First-principles data

DFT (r2SCAN) gives Nb2Mo4IrPt in Pmmm a volume of the unit cell of 127.7 Å³, a number of formula units Z of 1 and a volume per atom of 15.96 Å³.
DFT-PBE predicts that TiSnS4 in Imma has a volume of the unit cell (24 atoms) of 538.9 Å³.
DFT (r2SCAN) gives Y6MoO12 in R-3 a volume of the unit cell (hexagonal axes, 57 atoms) of 767.9 Å³.
DFT (r2SCAN) predicts that Cs2SrTe2O8 in R-3m has a volume of the unit cell (hexagonal axes, Z = 3) of 761.6 Å³.